* nickel orthotitanate (Ni₂TiO₄) in Fd-3m, cubic, gap: G0W0, wavelength: 248, period: 100, width: 30, height: 150: r2SCAN with the gap of VASP's G0W0 from r2SCAN, with independent particles Re(ñ) of the film at 248 nm 2.69, extinction coefficient κ of the film at a wavelength of 248 nm 0.57